Computed values

We ran r²SCAN with HSE06 band edges on a N substitutional on O (N(O)) in K2PbS2O8 (No. 166) (6c site (0, 0, 0.33), most favorable growth conditions for this defect) and found that its defect formation energy at the valence band maximum (q = +3) is 0.63 eV, its defect formation energy at the valence band maximum (q = +2) is 0.59 eV, its defect formation energy at the valence band maximum (q = +1) is 2.12 eV, its defect formation energy at the valence band maximum (q = 0) is 3.72 eV and its defect formation energy at the valence band maximum (q = -1) is 5.82 eV.

We ran r²SCAN+rVV10 on Cs2KSnBr6 (I4/m) and found that its electron DOS effective mass is 3.5 m0, its effective density of states in the conduction band at 300 K is 1.7e+20 cm⁻³, its energy separation to the next conduction band of the same spin is 3.30 eV, its effective hole mass is 2.7 m0, its mdh* is 3.5 m0 and its effective density of states at the valence band edge at 300 K is 1.6e+20 cm⁻³.

When Pt7InB2 (C222) is calculated with DFT (r2SCAN), the modulus of rigidity is 63.1 GPa, the Young's modulus (Y) is 174 GPa, the Poisson's ratio is 0.38, the ρ is 17.3 g/cm³ and the bulk modulus B is 232 GPa.

We ran M06-SX on HgCd5S3Te3 (No. 8) and found that its calculated smallest valence-to-conduction band gap at the same k-point is 1.154 eV.

We ran r²SCAN+rVV10 with HSE06 band edges on the TiAl3(101) [I4/mmm]/ZnS(10-10) [P6_3mc] [4H polytype] interface (remark: this method failed a lab check: a barrier's change between two metals on one substrate) and found that its Ec − EF at the interface is 1.22 eV and its EF − Ev at the interface is 2.22 eV.

We ran r²SCAN+rVV10 on Al2Rb2Sb3 (No. 12) (at a temperature of 300 K) (remark: metallic, and in good metals electrons carry most of the heat; the lattice part leaves out scattering by electrons, so may be too high) and found that its phonon thermal conductivity in the a direction inside one 100 nm grain is 0.52 W/mK, its κL ∥ b (within one 100 nm grain) is 0.65 W/mK and its intragranular κ_lat along the c axis (grain size 100 nm) is 0.64 W/mK.

We ran DFT (r2SCAN) on AuZrGe2 (No. 129) and found that its principal component of the electric field gradient at the zirconium site is 0.07 ×10²¹ V/m² and its EFG asymmetry parameter η at the Zr site is 0.00.

When RhMgAc2O6 (No. 14) is calculated with DFT (r2SCAN), the DOS(EF) is 0.17 per eV per atom.

We ran r²SCAN shifted to the HSE06 gap on PtFePbO6 (No. 147) and found that its refractive index in the long-wavelength limit is 3.46, its electronic part of the relative permittivity (εel) is 12.0, its optical constant n at 589 nm is 4.75, its long-wavelength refractive-index anisotropy is 0.064, its birefringence (λ = 589 nm) is 0.390 and its direct absorption onset at α = 1 μm⁻¹ is 1.38 eV.

When AuLaBaTe2Se (No. 63) is calculated with HSE06 with spin–orbit coupling, the intrinsic electron or hole concentration at 600 K is 8.6e+13 cm⁻³ and the intrinsic electron or hole concentration at 900 K is 1.4e+16 cm⁻³.

When Ba3CaS4 (I4/mmm) is calculated with optB88-vdW (remark: doubtful: it includes the strain energy of another functional's geometry), the relative energy E_rel (reference: P4/mmm ordering) is -4.966 meV atom⁻¹.

We ran DFT (r2SCAN) on Ga4AgIr3Sr2 (No. 115) and found that its unscreened Drude plasma frequency ħω_p is 3.85 eV, its smallest principal Drude plasma energy ħω_p is 3.01 eV, its ħω of the lowest plasmon is 12.91 eV, its −ε′/ε″ (633 nm) is 0.35, its αs (opaque sample) is 36 % and its luminous transmittance of a 10 nm thick film is 28 %.

When La2SrGe6 (No. 191) is calculated with DFT (r2SCAN), the DOS(EF) is 0.52 per eV per atom.

When CaAsS3 (R-3) is calculated with HSE06+D3, the cell volume per atom is 25.8 Å3/atom.

We ran the RPA on formation and cohesion (on r²SCAN's orbitals) on Sc3AsTe2 (No. 12) and found that its RPA cohesive energy is 4.55 eV/atom.

We ran DFT (r2SCAN) on CsAuSe2O8 (No. 12) and found that its shortest Se–O distance is 1.61 Å, its shortest Au–O distance is 2.00 Å and its shortest Cs–O distance is 3.12 Å.

We ran DFT (r2SCAN) on ordered Fe3Al0.75Ga0.25 (No. 44) (NSP calculation) (remark: doubtful: it includes the strain energy of another functional's geometry) and found that its E − EFM (reference started ferromagnetic) is 839.9 meV per Fe atom.

We ran DFT (r2SCAN) on HfPbCs2Se4 (No. 10) and found that its cell volume per atom is 32.4 Å3/atom.

When SnCu2Y2 (No. 127) is calculated with DFT (r2SCAN), the compression modulus is 80 GPa.

We ran hybrid DFT (HSE06) on the (11-20) surface plane of PdRh (No. 156) (film thickness 8.1 Å) and found that its E_vac − EF is 4.63 eV.

We ran DFT (r2SCAN) on CuPt4Pd4 (No. 139) and found that its bulk resistivity times mean free path along the axis where the product is largest is 7.14 ×10⁻¹⁶ Ω m².

We ran hybrid DFT (HSE06) on an interstitial H atom (H(i)) in ScVO8Se2 (No. 14) and found that its E(+1/0) - E_VBM is 1.52 eV and its donor ionization energy (+1/0) is 2.43 eV.

We ran DFT (PBEsol) on ordered Ga0.5Al0.5P0.5Sb0.5 (No. 156) (remark: without LO-TO splitting) and found that its highest-frequency Γ mode without LO–TO splitting is 416 cm^-1.

We ran r²SCAN+U on CrMgF6 (No. 148) (at a temperature of 300 K) and found that its frequency ω at which the normalized cumulative κL reaches 50% is 79 cm^-1 and its frequency ω at which the normalized cumulative κL reaches 90% is 298 cm^-1.